First-principles data

SrGeO3/LaSc0.25Al0.75O3, pseudomorphic on SrGeO3(001)
functional: a dielectric-dependent hybrid+SOC
VBM of the first layer relative to the second layer: -0.126 eV
calculated Eg(first layer): 2.571 eV
calculated Eg(second layer): 5.548 eV